Y5Co2Al2 (space group Pbam) | DFT-PBE | unit cell volume: 410.2 Å³ | number of formula units Z: 2
B3 calcium telluride | DFT-PBE | unit cell volume: 354.7 Å³ | number of formula units Z: 4 | volume per atom: 44.33 Å³